## Ba3Hg2O5 (space group P-3m1, #164)
r2SCAN+rVV10 results
total spin moment: 0.00 μB per formula unit